## W3MoO12 (P4)
GGA-PBEsol results
cell volume V: 216.2 Å³
number of atoms in the cell: 16
volume per atom: 13.51 Å³

## Na2O (Pnma)
r²SCAN results
cell volume: 154.8 Å³
number of atoms in the cell: 12

## Pb2HfZr5O14 (Pm)
r²SCAN results
volume of the unit cell: 325.1 Å³
number of atoms in the cell: 22

## Ta4Mo3 (P6/mmm)
GGA-PBEsol results
cell volume V: 119.7 Å³
number of formula units Z: 1

## PbBi2Se4 (R-3m)
rev-vdW-DF2 results
unit cell volume (hexagonal axes): 610.5 Å³
number of atoms in the cell: 21

## ScVGe4 (F222)
SevenNet-0 (machine-learned potential) results
cell volume (24 atoms): 396.7 Å³
volume per atom: 16.53 Å³

## Au2SbO3 (P-31m)
r2SCAN+rVV10 results
unit cell volume (12 atoms): 179.9 Å³

## LiCu2VS4 (P-42m)
r²SCAN results
volume of the unit cell (Z = 1): 170.7 Å³
volume per atom: 21.34 Å³

## AuVS2 (R-3m)
PET-MAD-S 1.6 (machine-learned potential) results
cell volume V (hexagonal axes): 207.5 Å³
number of formula units Z: 3

## InGaAl2Sb4 (I-42m)
TPSS results
volume of the unit cell (16 atoms): 497.6 Å³

## beta-Cu2V2O7 (C2/c)
r²SCAN results
cell volume (Z = 4): 584.8 Å³
volume per atom: 13.29 Å³

## YScBN3 (I4mm)
LDA results
volume of the conventional unit cell (Z = 2): 135.8 Å³

## Fe2NiSi6 (Cmmm)
GGA-PBE results
unit cell volume: 229.9 Å³
number of atoms in the cell: 18

## CaCoSb (Pmc21)
GGA-PBE results
unit cell volume: 248.2 Å³
number of atoms in the cell: 12

## NaBiS2 (R-3m)
GGA-PBE results
unit cell volume (hexagonal axes, Z = 3): 293.0 Å³

## Y2O2IBr (C2/m)
HSE06+D3(BJ) results
cell volume V: 513.5 Å³
number of formula units Z: 4